r2SCAN+rVV10 run on NaTlOsBr6 (P-31c) finished: ΔH_f = -0.69 eV atom⁻¹